formula	symmetry	method	magnetic moment [μB per atom]
ScAsTe3	P21/m	r2SCAN+rVV10	0.00
CaRhCu	Imma, no. 74	r²SCAN	0.00
AgCdInPo3	Cm	r²SCAN	0.00
Li6PuO6	R-3m, no. 166	r2SCAN+U	0.00